First-principles data

tetragonal BaAg2GaSn in P4/nmm by DFT-r2SCAN → states at the Fermi level per eV per atom of its element (Ba 5d) 0.70, states at the Fermi level per eV per atom of its element (Ag 4d) 0.074, states at the Fermi level per eV per atom of its element (Ga 4s) 0.043, states at the Fermi level per eV per atom of its element (Ga 4p) 1.07, states at the Fermi level per eV per atom of its element (Sn 5s) 0.076, states at the Fermi level per eV per atom of its element (Sn 5p) 0.43
cubic Ni3AuC in Pm-3m by DFT-r2SCAN → unscreened plasma energy of free electrons 3.42 eV, lowest plasmon 9.99 eV, plasmonic quality −ε1/ε2 at 633 nm 0.19, sunlight absorbed by an opaque piece 41 %, daylight through a 10 nm film 31 %, mean interband ε2 from 800 to 2500 nm 48
monoclinic Rb2KUF6 in P21/c by r2SCAN+U → mean Bader basin volume (Rb) 27.3 Å³, mean Bader basin volume (K) 19.6 Å³, mean Bader basin volume (U) 20.4 Å³, mean Bader basin volume (F) 19.0 Å³
monoclinic VFe5Ni6 in C2/m by DFT-r2SCAN → calculated band gap 0.00 eV
monoclinic BaBi2O4 in C2/m by r2SCAN+rVV10 → bulk modulus 29 GPa
monoclinic Pt5Zn in C2/m by DFT-r2SCAN → elastic constant (C11) 306 GPa, elastic constant (C12) 201 GPa, elastic constant (C13) 210 GPa, elastic constant (C22) 368 GPa, elastic constant (C23) 170 GPa, elastic constant (C33) 373 GPa
hexagonal Y2Ni3Ge in P63/mmc by DFT-r2SCAN → volume 15.9 Å³ per atom
monoclinic Sr5CaTe6(010) slab in C2/m, Sr2Te2 termination above SrCaTe2 by r2SCAN+rVV10 → surface energy 0.75 J/m²
hexagonal YMoC2 in P63/mmc by PET-MAD-S 1.6 (machine-learned potential) → bulk modulus 212 GPa
Ni3AuP8 in R-3 by DFT-r2SCAN → absorption of a small sphere in water (400 to 700 nm) 6.6 μm²/μm³, absorption of a small sphere in water (700 to 1350 nm) 2.2 μm²/μm³
AcCuTe2 in P21/c by DFT-HSE06 → calculated band gap 1.42 eV
β-V2O5 in P21/m, Fe on V's site, site 2e at 0.2 0.25 0.4 by r2SCAN+rVV10 with HSE06 band edges (remark: further charges may be stable) → unpaired electrons (charge +1) 4, unpaired electrons (charge 0) 3, unpaired electrons (charge -1) 4, unpaired electrons (charge -2) 1
defect chalcopyrite zinc aluminum selenide by DFT (LDA) → energy of formation -0.81 eV per atom
orthorhombic Sn4SiGe3 in Pmm2 by DFT-HSE06 (remark: doubtful: it includes the strain energy of another functional's geometry) → energy of formation 0.11 eV per atom
hexagonal CaAgBi(0001) slab in P63mc, Ca termination above Bi by r2SCAN+rVV10 → work function 2.77 eV
amorphous Si62Mg38 oxynitride with 55% N by r2SCAN+rVV10 (remark: a learned potential made the glass; this method failed its lab check; its conductivities tend to be low) → Allen-Feldman thermal conductivity at 300 K 1.24 W/(m K), thermal diffusivity at 300 K 0.556 mm²/s